DFT results

CoAlLi2O4 (space group P2/m)
functional: HSE06+BSE
energy of the lowest bright exciton: 3.830 eV

OsO4 (space group I-42m), at 8 gigapascals
functional: HSE06+BSE
energy of the lowest bright exciton: 3.418 eV